Computed values

With PET-OMat-S (machine-learned potential), we obtain for CuVBr2F (P2/m) a cell volume of 107.5 Å³ and a number of atoms in the cell of 5.